Calculations on rock-salt HfN [Fm-3m] with PBEsol yield a unit-cell volume of 91.20 Å³, a number of atoms in the cell of 8 and a volume per atom of 11.40 Å³.
Calculations on PZT 75/25 (Pb₄Zr₃TiO₁₂) [R3m] with HSE06 yield a unit-cell volume (hexagonal axes) of 843.6 Å³ and a number of atoms in the cell of 60.
Calculations on Ba₄Zr₂HfPbO₁₂ [I4/mmm] with r2SCAN yield a unit-cell volume (40 atoms) of 599.5 Å³.
Calculations on KNi₄Al₂As₂ [P4/mmm] with r2SCAN yield a unit-cell volume (Z = 1) of 146.6 Å³.
With r2SCAN, we obtain for NiRh₂Te₂ [Ibam] a unit-cell volume of 347.4 Å³ and a number of atoms in the cell of 20.
With PET-OMAD-S (machine-learned potential), we obtain for YCuS₂ [C2/m] a unit-cell volume of 316.2 Å³ and a number of atoms in the cell of 16.
Calculations on Ta₄MoW₅ [P4/mmm] with WC yield a unit-cell volume of 164.0 Å³ and a number of formula units Z of 1.
With PBEsol, we obtain for La4AlSiNO8 [P21/c] a unit-cell volume (60 atoms) of 923.0 Å³.
With r2SCAN, we obtain for Ir₂NbGa [I4/mmm] a unit-cell volume (Z = 2) of 120.2 Å³ and a volume per atom of 15.02 Å³.
With rev-vdW-DF2, we obtain for Ge₃As₂Te₆ [Cm] a unit-cell volume of 608.1 Å³ and a number of atoms in the cell of 22.
With MACE-MPA-0 (machine-learned potential), we obtain for Fe2Co3 [I4/mmm] a unit-cell volume of 115.6 Å³, a number of atoms in the cell of 10 and a volume per atom of 11.56 Å³.
Calculations on 2H-elemental silicon with PBEsol yield a unit-cell volume of 80.22 Å³ and a number of atoms in the cell of 4.
Calculations on Sb₃AgSn [Cm] with PET-OMat-S (machine-learned potential) yield a unit-cell volume (10 atoms) of 257.6 Å³.
With r2SCAN, we obtain for CaPbBi₂Te₅ [P3m1] a unit-cell volume (9 atoms) of 320.7 Å³.
Calculations on BaIr₂B₂ [I4/mmm] with PET-OMat-S (machine-learned potential) yield a unit-cell volume (10 atoms) of 182.8 Å³.
With SevenNet-l3i5 (machine-learned potential), we obtain for SnGeC₄ [P3̄m1] a unit-cell volume of 138.3 Å³ and a number of formula units Z of 2.
Calculations on Ca2MgSi2O7 [P-421m] with r2SCAN yield a unit-cell volume of 304.8 Å³, a number of atoms in the cell of 24 and a volume per atom of 12.70 Å³.
Calculations on AuGaSiSe₄ [I4̄] with PET-OMAD-S (machine-learned potential) yield a unit-cell volume of 339.0 Å³ and a number of formula units Z of 2.
Calculations on HfSiC2 [R3m] with vdW-DF-cx yield a unit-cell volume (hexagonal axes) of 158.9 Å³, a number of formula units Z of 3 and a volume per atom of 13.24 Å³.
With PBEsol, we obtain for rock-salt zinc telluride [Fm3̄m] a unit-cell volume (8 atoms) of 183.6 Å³.
Calculations on SrAg₂PbS₄ [I4̄2m] with HSE06 yield a unit-cell volume (Z = 2) of 381.1 Å³.
With PBE, we obtain for fcc palladium a unit-cell volume (4 atoms) of 61.32 Å³.
Calculations on MgCu₂SnSe₄ [P4̄2m] with PBEsol yield a unit-cell volume of 188.7 Å³, a number of formula units Z of 1 and a volume per atom of 23.58 Å³.
Calculations on Na4CdU3N8 [R-3m] with r2SCAN yield a unit-cell volume (hexagonal axes) of 693.6 Å³, a number of atoms in the cell of 48 and a volume per atom of 14.45 Å³.
With r2SCAN+D3, we obtain for β-CdTeO3 [Pnma] a unit-cell volume (Z = 16) of 1184 Å³ and a volume per atom of 14.80 Å³.
With MS-B86bl, we obtain for ZrTa₂N [P4/nmm] a unit-cell volume (Z = 2) of 122.3 Å³.
With PBE+U, we obtain for Mg₂FeV₂O₈ [Cmce] a unit-cell volume (Z = 4) of 606.3 Å³.
Calculations on PbIn₁₆Se₇S₁₆ [C2] with HSE06 yield a unit-cell volume (Z = 2) of 2526 Å³ and a volume per atom of 31.57 Å³.
With rSCAN, we obtain for germanium(IV) selenide (GeSe₂) [Pbcn] a unit-cell volume (12 atoms) of 295.4 Å³.
Calculations on GaAlP₂ [P3m1] with PBEsol yield a unit-cell volume (4 atoms) of 81.15 Å³ and a volume per atom of 20.29 Å³.
With LDA, we obtain for KIn₃As₂Se₂ [P4̄m2] a unit-cell volume of 245.4 Å³ and a number of formula units Z of 1.
Calculations on titanium monoaluminide (TiAl) [C2/m] with PBEsol yield a unit-cell volume of 126.8 Å³, a number of formula units Z of 4 and a volume per atom of 15.85 Å³.